First-principles data

| crystal | space group | functional | remark | conventional cell volume [Å³] | number of formula units Z |
|---|---|---|---|---|---|
| CrTiRu2O8 | P2/m | DFT-PBE | doubtful | 124.9 | 1 |